Simulation summary

With MS-PBEl, we obtain for LaRu2GeP [I4mm] a cell volume V of 177.3 Å³ and a number of formula units Z of 2. With DFT (r2SCAN), we obtain for hexagonal Lu₅Ge₃O [P6₃/mcm] a cell volume V of 352.8 Å³ and a number of atoms in the cell of 18. Calculations on rhombohedral RbTi₂(PO₄)₃ [R3̄c] with PBE0 yield a cell volume V (hexagonal axes) of 1417 Å³ and a number of atoms in the cell of 108. Calculations on triclinic CaGe₂O₅ with DFT-PBE yield a cell volume V of 191.1 Å³ and a number of atoms in the cell of 16.